Fe3NiAl4 (P4/mmm, No. 123) / r2SCAN with spin–orbit coupling / orbital magnetic moment of nickel with spins along c: 0.003 Bohr magnetons / local orbital moment on Ni for spin quantisation along the a axis: 0.002 Bohr magnetons
CdZn4S2Se3 (I-4m2, No. 119) / PBEsol+D3(BJ) / B0: 74 GPa
NaLiCdO2 (C2/m, No. 12), +2.25% biaxial strain in the (001) plane, other dimensions held / r²SCAN / lowest optical phonon frequency at Γ (imaginary shown as negative): 51.68 cm-1
Cs3LiMg2Br8 (P-3m1, No. 164) / r2SCAN+rVV10 / calculated Eg: 4.97 eV
ScTi3In3(0001) surface (P6_3/m, No. 176), 7.0 Å film / r²SCAN / E_surf: 1.30 J/m²
In4AlAs5 (Cm), -1.5% biaxial strain in the (100) plane / HSE06 / calculated Eg^dir: 0.901 eV / strain energy per atom: 4.713 meV/atom / direction-averaged in-plane stress σip (positive for tension): -1.860 GPa
ZrAgCu (P-6m2, No. 187) / r2SCAN+rVV10 / E_f: -0.07 eV/atom
Tl2HgSiSe4 (I-42m, No. 121) / r2SCAN+rVV10 / stiffness matrix element C11: 48.4 GPa / stiffness matrix element C12: 23.0 GPa / stiffness matrix element C13: 19.7 GPa / stiffness matrix element C33: 80.4 GPa / stiffness matrix element C44: 10.4 GPa / stiffness matrix element C66: 10.7 GPa
Mg2Cd2S3Se (P3m1) / PBEsol+D3 / lowest optical phonon frequency at Γ (imaginary shown as negative): 30.74 cm-1
YRhNpO6 (P-31c) / r2SCAN shifted to the HSE06 gap / static refractive index n(0): 2.36 / ε_inf: 5.57 / refractive index n (λ = 589 nm): 2.51 / long-wavelength birefringence: 0.278 / optical birefringence at 589 nm: 0.369 / Abbe value: 9.4
CoSnSb (Pmn2_1, No. 31) / r²SCAN / Co spin moment magnitude (with SOC): 0.69 Bohr magnetons
Ag2CdSiS4 (Pmn2_1, No. 31), holes / HSE06 with spin–orbit coupling / maximum PF/τ at 300 K with a Seebeck coefficient of at least 100 μV/K in magnitude: 5.8 ×10¹⁰ W/(m K² s)
CuSbAs2 (I-42d) / HSE06+D3 (remark: without spin-orbit coupling) / calculated Eg: 0.06 eV
KAcTe2 (P6_3/mmc, No. 194) / r2SCAN+rVV10 / ΔE(VB1–VB2): 0.00 eV
Mg3Sc2TaN6 (C2/m) / r²SCAN / Fermi-level DOS including spin-orbit effects: 0.29 per eV per atom / E_coh with spin-orbit coupling: 5.56 eV/atom
BaPtAu4 (Cmmm), at 1 GPa / HSE06 / lowest optical phonon frequency at Γ (imaginary shown as negative): 45.04 cm-1
Zn4Ga5Al2 (C2/m, No. 12) / r²SCAN / Zn 3d PDOS at EF (states/eV/Zn atom): 0.012 / Ga 4s PDOS at EF (states/eV/Ga atom): 0.11 / Ga 4p PDOS at EF (states/eV/Ga atom): 0.30 / Al 3p PDOS at EF (states/eV/Al atom): 0.28
In2Te5(I), Te vacancy, site 4a at 0.49 0.27 0.74 / r2SCAN+rVV10 with HSE06 band edges (remark: further charges may be stable) / PL band width W(300 K) for hole capture by the -1 state: 0.31 eV
Ba4PdO6 (R-3c, No. 167) / r²SCAN / volume per atom: 17.4 Å³ per atom
Ba2OsInO6 (Fm-3m), Sr substituting for Ba, 1 in 8 / SCAN0 (remark: not the ground state) / calculated largest Eg near the Fermi energy: 3.507 eV / calculated energy gap between occupied and unoccupied states: 3.507 eV / total magnetic moment per cell: 12 Bohr magnetons / highest spin magnetic moment among all atomic sites: 2.212 Bohr magnetons
NaPbLaBr6 (P3) / PBEsol / volume per atom: 28.0 Å³ per atom
Li2Mg2PdAuGa2 (P-4m2, No. 115) / r²SCAN / L* value: 84 / redness (a*): 13 / b*: 48 / chroma in the CIE L*a*b* colour space: 50
Sr3AlP3 (Cmce), Al vacancy / HSE06 (remark: further charges may be stable) / (+3/+1) defect level above the top of the valence band: 0.65 eV / (+3/+1) defect level below the bottom of the conduction band: 1.15 eV / (+1/−3) defect level above the top of the valence band: 0.86 eV / (+1/−3) defect level below the bottom of the conduction band: 0.94 eV
Fr2NaScAt6 (Fm-3m) / r2SCAN+rVV10 / energy above the convex hull: 24 meV/atom / mass density: 6.42 g/cm^3 / formation energy with SOC: -1.222 eV/atom